Calculated properties

At the r²SCAN level, Sc4Pt2Zn5 (space group P2/m) shows a C44 of 35.9 GPa, a C55 of 47.5 GPa, a C66 of 7.2 GPa, a C15 of -4.0 GPa, a C25 of -0.3 GPa and a C35 of 0.3 GPa. At the r2SCAN+rVV10 level, Cs2CuMgCl5 (space group Cmc21) shows a magnitude of e²qQ/h at the Mg site of 5.83 MHz and a highest ν_NQR(Mg) of 1.64 MHz. At the r²SCAN level, Ca4Rh7Sb6 (space group Im-3m, No. 229) shows a formation energy from the elements of -0.83 eV/atom. At the r2SCAN+U level, K3SrPu2O9 (space group Cm, No. 8) shows a cell volume per atom of 16.3 Å^3/atom. According to r2SCAN+rVV10 with HSE06 band edges, the 3C-Ag (100)/cubic MgSe (100) contact (remark: this method failed a lab check: a barrier's change between two metals on one substrate) has an n-type Schottky barrier of 0.714 eV and a p-type Schottky barrier of 1.82 eV. According to r2SCAN+rVV10, C14H12N4PbS2 (space group Pc, No. 7) has a cell volume per atom of 11.8 Å^3/atom. At the r²SCAN level, NaLi2AsF6 (space group R3, No. 146) shows an electron mass m* in the basal (ab) plane of 1.6 m0 and a conduction-band effective mass along c of 1.7 m0. According to r2SCAN+rVV10 with HSE06 band edges, La on Ca's site in Ca6Bi2AsP (space group P21/c) (site 4e at 0.25 0.69 0.05, in the growth that favours it most) (remark: further charges may be stable) has a charge-state +1 formation energy (EF at the VB maximum) of -0.15 eV, a charge-state -1 formation energy (EF at the VB maximum) of 2.90 eV and a charge-state -2 formation energy (EF at the VB maximum) of 4.72 eV. According to r2SCAN+rVV10, W (110) on MgTiO3 (10−14) (ilmenite structure) (remark: this method failed a lab check: a work of adhesion's change between two substrates) has a work of separation of 1.54 J/m^2, an interfacial work of adhesion (bounded above by 2γ of the metal) of 1.54 J/m^2 and an equilibrium wetting angle θeq of 127 degrees. At the a dielectric-dependent hybrid+SOC level, a KxAg1−xSbO3 (x = 0.5)/KTaxNb1−xO3 (x = 0.25) heterostructure (substrate: K0.5Ag0.5SbO3(001)) (remark: this method failed a lab check: barrier for electrons) shows a conduction-band offset (KTa0.25Nb0.75O3 minus K0.5Ag0.5SbO3) of 1.466 eV. At the SCAN level, TiCuZnIn (space group F-43m) (remark: doubtful: it includes the strain energy of another functional's geometry) shows a formation energy from the elements of -0.09 eV/atom. At the r²SCAN level, O_i^{0} in W2Pt3Pd (space group Pmm2, No. 25) (36 atoms per supercell) shows a density of states N(E) averaged over approximately EF ± 0.4 eV of 0.498 states/eV per atom. According to r2SCAN+rVV10, amorphous In55Ga21Sn14W10 oxide (remark: a learned potential made the glass; this method failed its lab check; its conductivities tend to be low) has a thermal conductivity at 100 K from Allen-Feldman theory of 0.420 W/m·K, a thermal conductivity at 150 K from Allen-Feldman theory of 0.552 W/m·K, a thermal conductivity at 200 K from Allen-Feldman theory of 0.642 W/m·K, a thermal conductivity at 250 K from Allen-Feldman theory of 0.705 W/m·K, a thermal conductivity at 400 K from Allen-Feldman theory of 0.805 W/m·K and a thermal conductivity at 500 K from Allen-Feldman theory of 0.835 W/m·K. At the HSE level, PuHI2 (space group R3m, No. 160) shows a calculated minimum direct band gap of 2.97 eV. At the GW (G0W0 from r2SCAN) level, MgCd3Te4 (space group Amm2, No. 38) shows a calculated band gap of 2.21 eV. According to GGA-PBEsol, In4AsPBi2 (space group I-4, No. 82) (biaxially strained by +1.5% in the (001) plane, cell otherwise fixed) (remark: without LO-TO splitting) has a highest Γ-point phonon frequency of 279 cm^-1.